Q: What does r2SCAN meta-GGA give for Hf₂SnSb₃ (#115)?
A: The hafnium 5d occupation number per atom is 3.1, the DOS-weighted average of E − EF over occupied Hf 5d states is -2.40 eV, the tin 5s occupation number per atom is 1.4, the DOS-weighted average of E − EF over occupied Sn 5s states is -7.82 eV, the tin 5p occupation number per atom is 2.7 and the antimony 5s occupation number per atom is 1.6.

Q: What does r2SCAN meta-GGA give for Ti5S4 (I4/m)?
A: The titanium 3d occupation number per atom is 3.1, the DOS-weighted average of E − EF over occupied Ti 3d states is -2.02 eV, the sulfur 3p occupation number per atom is 4.6 and the DOS-weighted average of E − EF over occupied S 3p states is -5.09 eV.

Task: estimate the r2SCAN meta-GGA result for MgIn₃Sn₄ (#123).
Answer: indium 5s occupation number per atom 1.4, DOS-weighted average of E − EF over occupied In 5s states -4.32 eV, indium 5p occupation number per atom 1.6, DOS-weighted average of E − EF over occupied In 5p states -4.22 eV, tin 5s occupation number per atom 1.6 and DOS-weighted average of E − EF over occupied Sn 5s states -6.63 eV

Q: What does r2SCAN meta-GGA give for MoCr₂C (#63)?
A: The molybdenum 4d occupation number per atom is 5.1, the DOS-weighted average of E − EF over occupied Mo 4d states is -3.31 eV, the chromium 3d occupation number per atom is 5.1, the DOS-weighted average of E − EF over occupied Cr 3d states is -2.65 eV, the carbon 2p occupation number per atom is 3.3 and the DOS-weighted average of E − EF over occupied C 2p states is -5.49 eV.

Task: estimate the r2SCAN meta-GGA result for LaY₂Ir₇Cu₂ (#166).
Answer: lanthanum 5d occupation number per atom 2.3, DOS-weighted average of E − EF over occupied La 5d states -3.05 eV, lanthanum 4f occupation number per atom 0.2, DOS-weighted average of E − EF over occupied La 4f states -2.01 eV, yttrium 4d occupation number per atom 2.1 and DOS-weighted average of E − EF over occupied Y 4d states -3.04 eV

Q: What does r2SCAN meta-GGA give for NiSn₄ (#123)?
A: The nickel 3d occupation number per atom is 8.9, the DOS-weighted average of E − EF over occupied Ni 3d states is -2.25 eV, the tin 5s occupation number per atom is 1.5, the DOS-weighted average of E − EF over occupied Sn 5s states is -7.44 eV, the tin 5p occupation number per atom is 2.5 and the DOS-weighted average of E − EF over occupied Sn 5p states is -3.60 eV.

Q: What does r2SCAN+U give for EuNpO₄ (#15)?
A: The europium 5d occupation number per atom is 1.1, the europium 5d band centre (filled states only, valence band top at zero) is -3.49 eV, the europium 4f occupation number per atom is 6.2, the europium 4f band centre (filled states only, valence band top at zero) is -1.14 eV, the neptunium 6d occupation number per atom is 1.5 and the neptunium 6d band centre (filled states only, valence band top at zero) is -4.00 eV.

Task: estimate the r2SCAN meta-GGA result for W3Pt2N (P4132).
Answer: tungsten 5d occupation number per atom 4.8, DOS-weighted average of E − EF over occupied W 5d states -3.48 eV, platinum 5d occupation number per atom 8.8, DOS-weighted average of E − EF over occupied Pt 5d states -4.44 eV, nitrogen 2p occupation number per atom 4.1 and DOS-weighted average of E − EF over occupied N 2p states -6.71 eV

Task: estimate the r2SCAN+rVV10 result for Ag₅BiCl₁₂ (#2).
Answer: silver 4d occupation number per atom 9.6, silver 4d band centre (filled states only, valence band top at zero) -3.05 eV, bismuth 6s occupation number per atom 2.0, bismuth 6s band centre (filled states only, valence band top at zero) -9.54 eV, bismuth 6p occupation number per atom 1.8 and chlorine 3p occupation number per atom 5.4

Task: estimate the r2SCAN+rVV10 result for NdSb (#123).
Answer: neodymium 5d occupation number per atom 2.2, DOS-weighted average of E − EF over occupied Nd 5d states -2.28 eV, antimony 5s occupation number per atom 1.6, DOS-weighted average of E − EF over occupied Sb 5s states -9.41 eV, antimony 5p occupation number per atom 3.6 and DOS-weighted average of E − EF over occupied Sb 5p states -2.68 eV

Q: What does r2SCAN+rVV10 give for RbSnF₃ (#59)?
A: The rubidium 4p occupation number per atom is 6.0, the rubidium 4p band centre (filled states only, valence band top at zero) is -8.70 eV, the tin 5s occupation number per atom is 1.6, the tin 5s band centre (filled states only, valence band top at zero) is -3.12 eV, the tin 5p occupation number per atom is 1.0 and the tin 5p band centre (filled states only, valence band top at zero) is -2.66 eV.

Task: estimate the r2SCAN meta-GGA result for Si64Se (P-43m).
Answer: silicon 3p occupation number per atom 2.8, DOS-weighted average of E − EF over occupied Si 3p states -4.08 eV, selenium 4p occupation number per atom 4.1 and DOS-weighted average of E − EF over occupied Se 4p states -5.12 eV

Task: estimate the r2SCAN meta-GGA result for HfNi₃Zn₉ (#12).
Answer: hafnium 5d occupation number per atom 3.7, DOS-weighted average of E − EF over occupied Hf 5d states -2.26 eV, nickel 3d occupation number per atom 9.0, DOS-weighted average of E − EF over occupied Ni 3d states -1.91 eV, zinc 3d occupation number per atom 10 and DOS-weighted average of E − EF over occupied Zn 3d states -7.56 eV

Q: What does r2SCAN meta-GGA give for Fe₃Co₄Ir (#123)?
A: The iron 3d occupation number per atom is 6.6, the DOS-weighted average of E − EF over occupied Fe 3d states is -3.45 eV, the cobalt 3d occupation number per atom is 7.7, the DOS-weighted average of E − EF over occupied Co 3d states is -3.05 eV, the iridium 5d occupation number per atom is 8.1 and the DOS-weighted average of E − EF over occupied Ir 5d states is -3.71 eV.

Q: What does r2SCAN meta-GGA give for LiEu₂(CN₂)Br₃ (#227)?
A: The nitrogen 2p occupation number per atom is 3.8, the nitrogen 2p band centre (filled states only, valence band top at zero) is -5.84 eV, the bromine 4p occupation number per atom is 5.5 and the bromine 4p band centre (filled states only, valence band top at zero) is -5.10 eV.

Task: estimate the r2SCAN meta-GGA result for Y4Rh3Ga16 (P4/mmm).
Answer: gallium 4p occupation number per atom 2.0 and DOS-weighted average of E − EF over occupied Ga 4p states -3.49 eV

Q: What does r2SCAN meta-GGA give for MgAgAs-type LuPtSb?
A: The antimony 5s occupation number per atom is 1.5, the antimony 5s band centre (filled states only, valence band top at zero) is -10.45 eV, the antimony 5p occupation number per atom is 3.6 and the antimony 5p band centre (filled states only, valence band top at zero) is -3.86 eV.

Task: estimate the r2SCAN meta-GGA result for LuCu3S3 (R-3).
Answer: lutetium 5d occupation number per atom 2.1, lutetium 4f occupation number per atom 14, lutetium 4f band centre (filled states only, valence band top at zero) -5.23 eV, copper 3d occupation number per atom 9.8, copper 3d band centre (filled states only, valence band top at zero) -2.36 eV and sulfur 3p occupation number per atom 4.9

Q: What does r2SCAN+rVV10 give for C₉H₁₂Cl₂CuN₄ (#2)?
A: The copper 3d occupation number per atom is 9.3, the copper 3d band centre (filled states only, valence band top at zero) is -2.17 eV, the carbon 2p occupation number per atom is 2.8, the carbon 2p band centre (filled states only, valence band top at zero) is -4.95 eV, the nitrogen 2p occupation number per atom is 3.3 and the nitrogen 2p band centre (filled states only, valence band top at zero) is -5.64 eV.

Task: estimate the r2SCAN meta-GGA result for Zr₄ON₃F₅ (#14).
Answer: fluorine 2p occupation number per atom 5.6 and fluorine 2p band centre (filled states only, valence band top at zero) -5.35 eV

Task: estimate the r2SCAN meta-GGA result for Ba4IrAu (I4/mcm).
Answer: barium 5p occupation number per atom 6.0, DOS-weighted average of E − EF over occupied Ba 5p states -14.20 eV, iridium 5d occupation number per atom 8.9, DOS-weighted average of E − EF over occupied Ir 5d states -1.77 eV, gold 5d occupation number per atom 9.8 and DOS-weighted average of E − EF over occupied Au 5d states -4.73 eV

Task: estimate the r2SCAN meta-GGA result for La2Ni4CuGa3 (P-4m2).
Answer: copper 3d occupation number per atom 9.7, DOS-weighted average of E − EF over occupied Cu 3d states -3.00 eV, gallium 4s occupation number per atom 1.3, DOS-weighted average of E − EF over occupied Ga 4s states -6.72 eV, gallium 4p occupation number per atom 2.4 and DOS-weighted average of E − EF over occupied Ga 4p states -2.71 eV

Task: estimate the r2SCAN meta-GGA result for Ca₆Au₅Zn (#71).
Answer: gold 5d occupation number per atom 9.9, DOS-weighted average of E − EF over occupied Au 5d states -4.70 eV, zinc 3d occupation number per atom 10 and DOS-weighted average of E − EF over occupied Zn 3d states -7.33 eV

Q: What does r2SCAN meta-GGA give for La₃In₂Ga₂ (#12)?
A: The indium 5p occupation number per atom is 2.1, the DOS-weighted average of E − EF over occupied In 5p states is -1.53 eV, the gallium 4s occupation number per atom is 1.0, the DOS-weighted average of E − EF over occupied Ga 4s states is -6.44 eV, the gallium 4p occupation number per atom is 2.2 and the DOS-weighted average of E − EF over occupied Ga 4p states is -2.21 eV.

Q: What does r2SCAN meta-GGA give for NaTl-type LiCd?
A: The cadmium 4d occupation number per atom is 10 and the DOS-weighted average of E − EF over occupied Cd 4d states is -9.05 eV.

Q: What does r2SCAN meta-GGA give for La₂Pt₄Ga₃Bi (#115)?
A: The bismuth 6p occupation number per atom is 3.1 and the DOS-weighted average of E − EF over occupied Bi 6p states is -4.01 eV.

Task: estimate the r2SCAN meta-GGA result for Rb₃Sc(OH)₆ (#167).
Answer: rubidium 4p occupation number per atom 6.0, rubidium 4p band centre (filled states only, valence band top at zero) -8.65 eV, scandium 3d occupation number per atom 1.2, scandium 3d band centre (filled states only, valence band top at zero) -1.97 eV, oxygen 2p occupation number per atom 5.1 and oxygen 2p band centre (filled states only, valence band top at zero) -1.61 eV

Q: What does r2SCAN meta-GGA give for La₆ZnSn₂ (#189)?
A: The tin 5s occupation number per atom is 1.3, the DOS-weighted average of E − EF over occupied Sn 5s states is -7.07 eV, the tin 5p occupation number per atom is 3.0 and the DOS-weighted average of E − EF over occupied Sn 5p states is -1.75 eV.

Q: What does r2SCAN meta-GGA give for CeIrSi3 (I4mm)?
A: The silicon 3p occupation number per atom is 2.6 and the DOS-weighted average of E − EF over occupied Si 3p states is -4.14 eV.

Task: estimate the r2SCAN meta-GGA result for Pd₆CuSb (#123).
Answer: palladium 4d occupation number per atom 9.4, DOS-weighted average of E − EF over occupied Pd 4d states -2.66 eV, copper 3d occupation number per atom 9.8, DOS-weighted average of E − EF over occupied Cu 3d states -2.04 eV, antimony 5s occupation number per atom 1.6 and DOS-weighted average of E − EF over occupied Sb 5s states -9.96 eV

Task: estimate the r2SCAN meta-GGA result for CsV₅Se₈ (#12).
Answer: cesium 5p occupation number per atom 6.0, DOS-weighted average of E − EF over occupied Cs 5p states -9.02 eV, vanadium 3d occupation number per atom 3.7, DOS-weighted average of E − EF over occupied V 3d states -2.05 eV, selenium 4p occupation number per atom 4.7 and DOS-weighted average of E − EF over occupied Se 4p states -3.33 eV

Q: What does r2SCAN+rVV10 give for CsLi₂Cl₃ (#60)?
A: The cesium 5p occupation number per atom is 6.0, the cesium 5p band centre (filled states only, valence band top at zero) is -5.96 eV, the chlorine 3p occupation number per atom is 5.8 and the chlorine 3p band centre (filled states only, valence band top at zero) is -0.86 eV.